When SmB2C2 (P4/mbm) is calculated with r2SCAN, the G is 133 GPa, the Young's modulus E is 321 GPa, the ν is 0.21, the mass per unit volume is 6.08 g/cm³, the bulk modulus is 163 GPa and the elastic anisotropy (universal index) is 0.76.